Simulation summary

formula; space group; method; N(E) within ~0.2 eV of EF [states/eV per atom]
barium tantalum oxide (BaTaO3); Pm-3m; HSE03+SOC; 0.202